Hf₃Mo₃As₂P [P6̄2m, No. 189] was studied in r²SCAN, where its unscreened plasma energy of free electrons equals 2.52 eV, its least unscreened plasma energy over polarisations equals 1.93 eV, its lowest plasmon equals 21.19 eV, its sunlight absorbed by an opaque piece equals 50 %, its daylight through a 10 nm film equals 18 % and its width of hyperbolic range equals 0.00 eV.

Zn₅Ga₄Al₂ [C2/m, No. 12] was studied in r²SCAN, where its unscreened plasma energy of free electrons equals 7.18 eV, its least unscreened plasma energy over polarisations equals 6.22 eV, its lowest plasmon equals 13.78 eV, its plasmonic quality −ε1/ε2 at 633 nm equals 1.2, its sunlight absorbed by an opaque piece equals 16 % and its daylight through a 10 nm film equals 9 %.

Within r²SCAN, Nb₁₄RuPd [Cmmm, No. 65] is found to have a unscreened plasma energy of free electrons of 5.19 eV, a least unscreened plasma energy over polarisations of 4.65 eV, a lowest plasmon of 11.02 eV, a plasmonic quality −ε1/ε2 at 633 nm of 0.41, a sunlight absorbed by an opaque piece of 30 % and a daylight through a 10 nm film of 17 %.

Within r²SCAN, Ca₂Ni₃PtAs₄ [P4̄m2, No. 115] is found to have a unscreened plasma energy of free electrons of 3.81 eV, a least unscreened plasma energy over polarisations of 3.46 eV, a lowest plasmon of 17.24 eV, a plasmonic quality −ε1/ε2 at 633 nm of 0.61, a sunlight absorbed by an opaque piece of 41 % and a daylight through a 10 nm film of 45 %.

D0c Pt₃Al was studied in r²SCAN, where its unscreened plasma energy of free electrons equals 4.39 eV, its least unscreened plasma energy over polarisations equals 3.97 eV, its lowest plasmon equals 17.85 eV, its sunlight absorbed by an opaque piece equals 40 %, its daylight through a 10 nm film equals 13 % and its width of hyperbolic range equals 0.00 eV.

Zr2Ag3Au2 [Cmmm] was studied in r²SCAN, where its unscreened plasma energy of free electrons equals 4.26 eV, its least unscreened plasma energy over polarisations equals 2.93 eV, its lowest plasmon equals 11.20 eV, its plasmonic quality −ε1/ε2 at 633 nm equals 0.53, its sunlight absorbed by an opaque piece equals 37 % and its daylight through a 10 nm film equals 26 %.

Within r²SCAN, ScPdAg2 [F-43m] is found to have a unscreened plasma energy of free electrons of 6.26 eV, a lowest plasmon of 2.00 eV, a width of clear window above plasmon of 0.00 eV, a plasmonic quality −ε1/ε2 at 633 nm of 0.38, a sunlight absorbed by an opaque piece of 34 % and a daylight through a 10 nm film of 57 %.

Sr4SbAs [P4/mmm] was studied in r2SCAN+rVV10, where its unscreened plasma energy of free electrons equals 3.00 eV, its lowest plasmon equals 1.08 eV, its width of clear window above plasmon equals 0.16 eV, its sunlight absorbed by an opaque piece equals 71 %, its daylight through a 10 nm film equals 72 % and its width of hyperbolic range equals 0.00 eV.